Simulation summary

We ran HSE06 on Fe on Ga's site next to Sc on Ga's site in wurtzite GaN (P63mc) and found that its total magnetic moment in charge state +1 is 4 μ_B, its total magnetic moment in charge state 0 is 5 μ_B and its total magnetic moment in charge state -1 is 4 μ_B.